Calculated properties

Rb2GeCl5Br (space group I4mm, tetragonal) | PET-OMAD-S (machine-learned potential) | conventional cell volume 500.5 Å³ | number of atoms in the cell 18
CeO (space group Fm-3m) | MS2 | conventional cell volume (Z = 4) 119.7 Å³ | volume per atom 14.96 Å³
BaSr3Pd (space group Pm-3m) | r2SCAN meta-GGA | conventional cell volume (5 atoms) 233.1 Å³
Sr4GaAs4 (space group P42/nmc, tetragonal) | r2SCAN+rVV10 | conventional cell volume (18 atoms) 521.1 Å³
TaGe (space group P63/mmc) | MACE-MPA-0 (machine-learned potential) | conventional cell volume 87.25 Å³ | number of atoms in the cell 4 | volume per atom 21.81 Å³
ZrSPo (space group Pnma) | PET-MAD-S 1.6+D3(BJ) (machine-learned potential) | conventional cell volume (Z = 4) 336.6 Å³
rock-salt SnTe (space group Fm-3m) | r2SCAN+rVV10 | conventional cell volume 253.6 Å³ | number of atoms in the cell 8
body-centered cubic Ag | DFT (PBE) (remark: doubtful) | conventional cell volume (2 atoms) 36.01 Å³
C10H10N4O4S2 (space group P21/c, monoclinic) | r2SCAN+rVV10 | conventional cell volume 574.2 Å³ | number of atoms in the cell 60
rock-salt AlAs | MACE-MPA-0 (machine-learned potential) | conventional cell volume (Z = 4) 146.8 Å³
InGa2AlSb4 (space group C2/m, monoclinic) | r2SCAN+SOC | conventional cell volume 400.0 Å³ | number of atoms in the cell 16 | volume per atom 25.00 Å³
W2MoSi3Ge3 (space group C2, monoclinic) | DFT (PBEsol) | conventional cell volume 253.4 Å³ | number of atoms in the cell 18
Cu5ZnRuV6O23 (space group P21, monoclinic) | r2SCAN+U+rVV10 | conventional cell volume (72 atoms) 829.4 Å³
cubic perovskite MgSnO3 | rigid-ion Morse (force field) | conventional cell volume (Z = 1) 63.79 Å³
SrCa2LaRh (space group P4/mmm, tetragonal) | HSE06 hybrid DFT | conventional cell volume (Z = 1) 187.3 Å³
Nb3BC3 (space group Imm2, orthorhombic) | r2SCAN meta-GGA | conventional cell volume 148.5 Å³ | number of atoms in the cell 14
SiGeBi2Te6 (space group P31m, trigonal) | DFT-LDA | conventional cell volume 316.8 Å³ | number of formula units Z 1 | volume per atom 31.68 Å³
simple cubic As | DFT-LDA | conventional cell volume (1 atom) 19.13 Å³
MoCr8 (space group I4/mmm) | PET-OMat-S (machine-learned potential) | conventional cell volume 217.7 Å³ | number of formula units Z 2
RaSiCl6 (space group R-3) | HSE06 hybrid DFT | conventional cell volume (hexagonal axes, 24 atoms) 619.3 Å³
Ru2As (space group Pnma, orthorhombic) | r2SCAN+rVV10 | conventional cell volume (12 atoms) 165.5 Å³
Na2MgC2O6 (space group R-3, rhombohedral) | SevenNet-0 (machine-learned potential) | conventional cell volume (hexagonal axes, Z = 3) 359.6 Å³
WSeS (space group Imm2, orthorhombic) | GFN1-xTB (tight binding) (remark: doubtful: it relaxed to a cell whose proportions differ from the given one's by over 8%) | conventional cell volume 428.8 Å³ | number of formula units Z 8 | volume per atom 17.87 Å³
Rb3CdI5 (space group I4/mcm) | HSEsol | conventional cell volume 1562 Å³ | number of atoms in the cell 36
Co2Ga2Ge (space group P-3m1, trigonal) | r2SCAN meta-GGA | conventional cell volume (Z = 1) 66.39 Å³
defect chalcopyrite ZnAl2Se4 | PBEsol+D3 | conventional cell volume (Z = 2) 326.7 Å³
GaAl2As3 (space group P3m1, trigonal) | PBEsol+D3(BJ) | conventional cell volume (Z = 2) 268.4 Å³
CdZn3Te4 (space group I-42m, tetragonal) | r2SCAN+rVV10 | conventional cell volume 473.8 Å³ | number of formula units Z 2 | volume per atom 29.61 Å³
C15 YFe2 (space group Fd-3m, cubic) | DFT (PBEsol) | conventional cell volume 361.0 Å³ | number of atoms in the cell 24
Y2FeNi9 (space group Cmmm, orthorhombic) | r2SCAN meta-GGA | conventional cell volume 322.3 Å³ | number of formula units Z 2 | volume per atom 13.43 Å³
TiMoN2 (space group Pmmn, orthorhombic) | HSE06 hybrid DFT | conventional cell volume 75.68 Å³ | number of formula units Z 2
Na2H2AsI (space group Pm, monoclinic) | DFT (PBEsol) | conventional cell volume 121.6 Å³ | number of formula units Z 1